MnPd₄Sc₅ in P4/mmm, antiferromagnetic order between adjacent (001) planes by hybrid DFT (HSE06) -> density of states within about 0.4 eV of the Fermi level 0.538 states/eV per atom
C₁₀La₄Y in Fmmm by DFT (r2SCAN) -> states at the Fermi level per eV per atom of its element (La 5d) 0.52, states at the Fermi level per eV per atom of its element (La 4f) 0.12, states at the Fermi level per eV per atom of its element (Y 4d) 0.55, states at the Fermi level per eV per atom of its element (C 2p) 0.17
Ag₃CaIn₃Y₂ in Amm2 by DFT (r2SCAN) -> colour CIELAB (L*) 78, colour CIELAB (a*) 5, colour CIELAB (b*) 4, colour CIELAB (C*) 6
MoS₂Se₂Sn in C2/m by r2SCAN+rVV10 -> volume 22.3 Å³/atom
As₄Ca₂CeHf in P2/m by DFT (r2SCAN) -> calculated least direct gap 0.35 eV, calculated band gap with spin-orbit coupling 0.31 eV
TbRuSi in Pnma by DFT (r2SCAN) -> states at the Fermi level 0.74 per eV per atom
AlIr₂Zr in P4/mmm by DFT (r2SCAN) -> calculated band gap 0.00 eV
As₂B₃InN₂ in Amm2 by hybrid DFT (HSE06) (remark: doubtful: it relaxed to a cell whose proportions differ from the given one's by over 8%; without LO-TO splitting) -> highest zone-center phonon 1444 cm-1
Au2O(SeO3)2 in Pba2 by r2SCAN+rVV10 -> shear modulus 17.5 GPa, Young's modulus 46.2 GPa, Poisson ratio 0.32, density 7.03 g/cm³, hydrostatic bulk modulus 36.6 GPa, universal anisotropy index 4.6
AsHf₂P in P6₃/mmc by DFT (r2SCAN) -> interband ε2 (0.5 eV) 50, interband ε2 (0.75 eV) 40, interband ε2 (1 eV) 34, interband ε2 (1.25 eV) 29, interband ε2 (1.5 eV) 25, interband ε2 (2 eV) 15
S₂TlTm in R3̄m by r2SCAN+rVV10 -> bulk modulus 55 GPa
C₁₂H₁₂AlCl₂N in P2₁ by r2SCAN+rVV10 -> electron effective mass 5.00 m_e